We ran LDA on TiAu2In in Fm-3m and found that its formation energy is -0.36 eV atom⁻¹.

When rubidium lead fluoride (Rb<sub>3</sub>PbF<sub>7</sub>) in #8 is calculated with r²SCAN+rVV10, the maximum Brillouin figure of merit n⁷p²/(ρv) is 57.6 10⁻⁹ m² s/kg, the pressure coefficient of the mean refractive index is 10.01 10⁻³ per GPa, the largest stress-optical coefficient is 8.65 per TPa and the highest AO figure of merit for longitudinal acoustic waves is 4.50 10⁻¹⁵ s³/kg.

When GaBAs<sub>2</sub> in #115 is calculated with PBE, the calculated band gap is 0.45 eV.

We ran RPBE on rock-salt YSb in #225 (fixed LaSb cell) and found that its density of states N(E) averaged over approximately E<sub>F</sub> ± 0.2 eV is 0.122 states/eV per atom.

We ran RPBE on SnSi3 in P3m1 (-2.4% biaxial strain in the (0001) plane) and found that its volume per atom is 23.5 A^3/atom.

When Cu<sub>2</sub>SSe in #156 (external pressure of 5 GPa) is calculated with PBEsol, the density of states N(E) averaged over approximately E<sub>F</sub> ± 0.4 eV is 0.316 states/eV per atom.

We ran r2SCAN on LiNi5Si2 in R-3m and found that its volume per atom is 10.4 A^3/atom.

When wurtzite BeO is calculated with HSE06@PBE, the calculated smallest direct gap is 9.511 eV. Experiment gives it a band gap of 10.5 eV (wurtzite, approximate value).